First-principles data

orthorhombic Ca3Ta2O8 (#64); r2SCAN shifted to the HSE06 gap; onset of direct absorption at 1 per μm: 6.57 eV; computed onset above band gap: 0.43 eV; onset of direct absorption at 10 per μm: 6.99 eV; direct absorption at 589 nm: 0.00 per μm; efficiency of an ideal solar cell 0.5 μm thick by direct absorption: 0.0 %
C16H22Br2N2 (P-1); r2SCAN+rVV10 shifted to the HSE06 gap; onset of direct absorption at 1 per μm: 3.51 eV; computed onset above band gap: 0.07 eV; onset of direct absorption at 10 per μm: 3.59 eV; direct absorption at 589 nm: 0.00 per μm; efficiency of an ideal solar cell 0.5 μm thick by direct absorption: 1.2 %
tetragonal AlNbVO6 (#102); r2SCAN+U shifted to the HSE06 gap; onset of direct absorption at 1 per μm: 3.14 eV; computed onset above band gap: 0.14 eV; onset of direct absorption at 10 per μm: 4.19 eV; direct absorption at 589 nm: 0.00 per μm; efficiency of an ideal solar cell 0.5 μm thick by direct absorption: 2.3 %
CsCdGaBr4 (P21/m); r2SCAN+rVV10 shifted to the HSE06 gap; onset of direct absorption at 1 per μm: 3.76 eV; computed onset above band gap: 0.12 eV; onset of direct absorption at 10 per μm: 3.99 eV; direct absorption at 589 nm: 0.00 per μm; efficiency of an ideal solar cell 0.5 μm thick by direct absorption: 0.4 %
RbH5P2O8 (C2/c); r2SCAN shifted to the HSE06 gap; onset of direct absorption at 1 per μm: 8.55 eV; computed onset above band gap: 0.93 eV; onset of direct absorption at 10 per μm: 9.30 eV; direct absorption at 589 nm: 0.00 per μm; efficiency of an ideal solar cell 0.5 μm thick by direct absorption: 0.0 %
MgN2I2 (C2/m); r2SCAN shifted to the HSE06 gap+SOC; onset of direct absorption at 1 per μm: 4.80 eV; computed onset above band gap: 0.58 eV; onset of direct absorption at 10 per μm: 5.49 eV; direct absorption at 589 nm: 0.00 per μm; efficiency of an ideal solar cell 0.5 μm thick by direct absorption: 0.0 %
monoclinic InIBr (#5); r2SCAN+rVV10 shifted to the HSE06 gap; onset of direct absorption at 1 per μm: 3.22 eV; computed onset above band gap: 0.40 eV; onset of direct absorption at 10 per μm: 3.37 eV; direct absorption at 589 nm: 0.00 per μm; efficiency of an ideal solar cell 0.5 μm thick by direct absorption: 2.3 %
triclinic Rb(O2)4F6 (#2); r2SCAN+rVV10 shifted to the HSE06 gap; onset of direct absorption at 1 per μm: 3.74 eV; computed onset above band gap: 0.13 eV; onset of direct absorption at 10 per μm: 4.21 eV; direct absorption at 589 nm: 0.00 per μm; efficiency of an ideal solar cell 0.5 μm thick by direct absorption: 0.5 %